{"compound": "tetragonal Mg2Te", "space_group": "I-4m2, No. 119", "method": "r2SCAN+rVV10", "unit cell volume (6 atoms) [Å³]": 241.7}
{"compound": "trigonal RuTaN2", "space_group": "P-3m1, No. 164", "method": "PET-OMat-S (machine-learned potential)", "conventional cell volume (Z = 4) [Å³]": 167.1}
{"compound": "orthorhombic CdLi2GeSe2Te2", "space_group": "Fmm2, No. 42", "method": "PBEsol", "unit-cell volume (32 atoms) [Å³]": 866.3}
{"compound": "trigonal PbRaSeO6", "space_group": "P312, No. 149", "method": "PET-MAD-S 1.6 (machine-learned potential)", "volume of the unit cell [Å³]": 144.8, "number of formula units Z": 1}
{"compound": "monoclinic C4HN5", "space_group": "P2_1/c, No. 14", "method": "r2SCAN+rVV10", "unit cell volume (40 atoms) [Å³]": 482.4}
{"compound": "tetragonal Be3Ni2VSi", "space_group": "P4/nmm, No. 129", "method": "r2SCAN+rVV10", "conventional cell volume (Z = 2) [Å³]": 138.7}
{"compound": "monoclinic Au2NaK3P2", "space_group": "P2_1/m, No. 11", "method": "r2SCAN+rVV10", "cell volume V [Å³]": 411.4, "number of formula units Z": 2}
{"compound": "rhombohedral CdSiN2", "space_group": "R3m, No. 160", "method": "MACE-MPA-0 (machine-learned potential)", "cell volume V (hexagonal axes, Z = 3) [Å³]": 150.9, "volume per atom [Å³]": 12.57}